DFT results

- CsFeHfS3 (P-1): r2SCAN meta-GGA VB1–VB2 splitting in the spin channel of the VBM 0.17 eV
- NaMnAs2O7 (C2): r²SCAN+U VB1–VB2 splitting in the spin channel of the VBM 1.02 eV
- Li3NpS3 (R-3): r2SCAN meta-GGA VB1–VB2 splitting in the spin channel of the VBM 0.08 eV
- Li2TiVO4 (P2/m): r²SCAN+U VB1–VB2 splitting in the spin channel of the VBM 0.12 eV
- MgVN2 (P2/c): r2SCAN meta-GGA VB1–VB2 splitting in the spin channel of the VBM 0.19 eV
- GaRuSbO6 (P4_2nm): r2SCAN meta-GGA VB1–VB2 splitting in the spin channel of the VBM 0.28 eV
- Mn2FeNbO6 (R3): r²SCAN+U VB1–VB2 splitting in the spin channel of the VBM 0.00 eV
- CsCd2MnBr8 (P-1): r²SCAN+U+rVV10 VB1–VB2 splitting in the spin channel of the VBM 0.02 eV
- KCaPuCl6 (P-31c): r²SCAN+rVV10 VB1–VB2 splitting in the spin channel of the VBM 0.00 eV, separation of the valence-band edges of the two spin channels 2.57 eV
- Sr4Fe4O11 (Pnnm): r²SCAN+U VB1–VB2 splitting in the spin channel of the VBM 0.00 eV
- sodium chromium diphosphate (NaCrP2O7) (P2_1/c): r²SCAN+U VB1–VB2 splitting in the spin channel of the VBM 0.06 eV
- Ba4CoI2O12 (R-3m): r2SCAN meta-GGA VB1–VB2 splitting in the spin channel of the VBM 0.01 eV
- Tl2Fe(CO3)2 (C2/m): r²SCAN+U+rVV10 VB1–VB2 splitting in the spin channel of the VBM 1.43 eV
- RbGdBeS3 (Cmcm): r²SCAN+rVV10 VB1–VB2 splitting in the spin channel of the VBM 0.00 eV
- MgVSiO5 (P1): r²SCAN+U VB1–VB2 splitting in the spin channel of the VBM 0.16 eV
- Ba2CuNpS5 (Cmc21): r²SCAN+rVV10 VB1–VB2 splitting in the spin channel of the VBM 0.00 eV
- Tl2EuP4O12 (I-4): r2SCAN meta-GGA VB1–VB2 splitting in the spin channel of the VBM 0.01 eV
- Rb2NaCeCl6 (Fm-3m): r²SCAN+U VB1–VB2 splitting in the spin channel of the VBM 2.30 eV, separation of the valence-band edges of the two spin channels 2.31 eV
- Sr2AgFe2N3 (C2/c): r2SCAN meta-GGA VB1–VB2 splitting in the spin channel of the VBM 0.01 eV
- CaCuP2O7 (P2_1/c): r2SCAN meta-GGA VB1–VB2 splitting in the spin channel of the VBM 0.02 eV
- Ag3OF2 (C2/m): r2SCAN meta-GGA VB1–VB2 splitting in the spin channel of the VBM 0.03 eV
- Sr2HoOsO6 (C2/m): r2SCAN meta-GGA VB1–VB2 splitting in the spin channel of the VBM 0.22 eV
- Ba3CdPu2O9 (P-3m1): r2SCAN meta-GGA VB1–VB2 splitting in the spin channel of the VBM 0.00 eV
- Pd2N2F3 (C2/m): r²SCAN+rVV10 VB1–VB2 splitting in the spin channel of the VBM 0.44 eV